First-principles data

## Rb2LiMoF6 [Fm-3m, #225]
HSE06 results
calculated band-gap energy: 4.5 eV